First-principles data

* LiSn2Sb2Te [R-3m]: r2SCAN unit-cell volume (hexagonal axes, 36 atoms) 1037 Å³
* La₂OS₂ [P2₁/c]: HSE06 unit-cell volume 452.2 Å³, number of atoms in the cell 20
* PbSi₂CGe₂ [Imm2]: r2SCAN unit-cell volume 261.0 Å³, number of formula units Z 2
* Nb₅Ir [P2/m]: r2SCAN unit-cell volume 103.3 Å³, number of atoms in the cell 6